First-principles data

According to r2SCAN, a disordered solid solution of Sr2.7Ba0.3V2O8 (R-3m, #166) (remark: The cell didn't keep the structure that is given, since the atoms of one kind of site moved 0.20 Å together, so its values are those of a distorted form) has a mixing energy of 2.2 meV/atom, an interaction parameter of 0.107 eV per shared site, a density of 4.54 g/cm³ and a volume above Vegard's law of 0.3 %.